Simulation summary

crystal; symmetry; case; method; result; experiment
Ba3NbAs3O; Pnma; at 600 K; r2SCAN+rVV10; "lattice thermal conductivity 1.1 W/(m K); isotopically pure lattice thermal conductivity 1.1 W/(m K); lattice thermal conductivity in 100 nm grains 0.90 W/(m K); lattice thermal diffusivity 0.86 mm²/s; isochoric heat capacity 1.28 MJ/(m³ K); heat capacity weighted anharmonic linewidth percent of frequency 3.1"; -
ZrO2; Pca21; S on O's site, site 4a at 0.13 0.43 0.36; r2SCAN with HSE06 band edges; "transition level above valence band (+4/+2) 1.43 eV; transition level below conduction band (+4/+2) 4.07 eV; transition level above valence band (+2/0) 1.87 eV; transition level below conduction band (+2/0) 3.62 eV"; -
ordered Rb0.5K2.5P; P3m1; -; r2SCAN+rVV10; theoretical smallest direct gap 0.613 eV; -
Sr3Ga3TaSi2O14; P321; -; r2SCAN; "energy above hull 0.0 meV/atom; cohesive energy 6.01 eV/atom; density 5.11 g/cm³; formation energy with spin-orbit coupling -2.925 eV/atom"; density 5.12 g/cm³ (langasite type, single crystal, 298 K)
RbLiOsBr6; P312; -; r2SCAN+rVV10; volume 32.5 Å³/atom; -
Zr3PTe3; P2_1/m; -; HSE06; theoretical band gap with spin-orbit coupling 0.00 eV; -
NaLiSn2S4; Fmm2; -; r2SCAN; "states at the Fermi level per eV per atom of its element (Sn 5s) 0.15; states at the Fermi level per eV per atom of its element (Sn 5p) 0.11; states at the Fermi level per eV per atom of its element (S 3p) 0.12"; -
ordered Cd0.75Hg0.25Se0.5Te0.5; P3m1; -; PET-OMat-S (machine-learned potential); volume 33.2 Å³/atom; -
BiPd2F8; C2/m; -; r2SCAN+rVV10; "elastic constant (C44) 10.7 GPa; elastic constant (C55) 17.6 GPa; elastic constant (C66) 13.9 GPa; elastic constant (C15) -21.7 GPa; elastic constant (C25) 4.7 GPa; elastic constant (C35) -9.2 GPa"; -
Na2FeMoO4; P2/m; -; r2SCAN+U; volume 11.2 Å³/atom; -
C18H14O2Se2; P-1; -; optB88-vdW; theoretical smallest direct gap 1.013 eV; -
Gd2SiCl2; P-3m1; -; r2SCAN+rVV10; "electron mass (in the ab plane) 0.25 m_e; electron mass (along c) 1.1 m_e"; -
Ba2NbO(PO4)2F; P2_1; -; r2SCAN; "nearest neighbours (P–O) 1.51 Å; nearest neighbours (Nb–O) 1.76 Å; nearest neighbours (Nb–F) 2.12 Å; nearest neighbours (Ba–O) 2.64 Å"; -
BaMgIrZn2; P4/mmm; -; r2SCAN; "interband ε2 (3 eV) 8.7; interband ε2 (5 eV) 6.1"; -
LaRuGa; Pnma; -; r2SCAN; states at the Fermi level 0.56 per eV per atom; -
Pd2Se3; R-3c; -; r2SCAN; "field gradient Vzz (Se) -19.4 ×10²¹ V/m²; field gradient's asymmetry (Se) 0.05"; -
C13H10N2O8; P-1; -; r2SCAN+rVV10; "electron mass (along b) 2.5 m_e; electron mass (at 20° from a) 38 m_e"; -
Sc2NiPt; P4/mmm; -; r2SCAN; states at the Fermi level 0.60 per eV per atom; -
LaYCu2O2Se2; P4mm; free carriers (electrons); HSE06 with spin–orbit coupling; "Seebeck coefficient at 600 K (doping 1e+18 per cm³) -444 μV/K; Seebeck coefficient at 600 K (doping 1e+19 per cm³) -252 μV/K; Seebeck coefficient at 600 K (doping 1e+20 per cm³) -105 μV/K"; -
ZnCr2O4; Fd-3m; -; r2SCAN0; "elastic constant C33 305 GPa; elastic constant C44 107 GPa; elastic constant C66 107 GPa"; -
Y2Pb3O2(103); I4/mmm; -; r2SCAN; work function 3.61 eV; -
YPt6Ga4; P-6m2; -; r2SCAN; "elastic constant (C11) 241 GPa; elastic constant (C12) 160 GPa; elastic constant (C13) 152 GPa; elastic constant (C33) 235 GPa; elastic constant (C44) 54.2 GPa"; -
TmMn6Sn6; P6/mmm; -; r2SCAN; "electrons per atom (filled shells, Tm 5d) 2.3; band centre from the Fermi level (filled shells, Tm 5d) -2.65 eV; electrons per atom (filled shells, Mn 3d) 5.7; band centre from the Fermi level (filled shells, Mn 3d) -2.76 eV; electrons per atom (filled shells, Sn 5s) 1.5; band centre from the Fermi level (filled shells, Sn 5s) -7.71 eV"; -
C17H13NO4; P2_1; -; r2SCAN+rVV10; "field gradient Vzz (N) 2.59 ×10²¹ V/m²; field gradient's asymmetry (N) 0.56; quadrupole coupling size (N) 1.28 MHz; highest NQR line (N) 1.14 MHz"; -